Calculations on almandine garnet Fe₃Al₂Si₃O₁₂ with rVV10 yield a μ_spin(Fe) of 3.43 μB.

Calculations on filled skutterudite CaFe₄Sb₁₂ with HSEsol yield a μ_spin(Fe) of 1.91 μB.

Calculations on alpha-ferric oxide with PBEsol yield a μ_spin(Fe) of 3.13 μB. When Fe2O3 (R-3c) is measured, the ordered moment is 5 μB (α, corundum, for Fe, approximate, neutron diffraction).

With PBE+U, we obtain for iron aluminate spinel a μ_spin(Fe) of 3.29 μB.